Computed values

Calculations on LaCu2Sn2(001) (P4/nmm) with r2SCAN (remark: on the La side of (001), next to La) yield a r2SCAN CO2* dissociation barrier of 0.75 eV and a r²SCAN co-adsorption energy of adjacent CO2 fragments of -1.06 eV.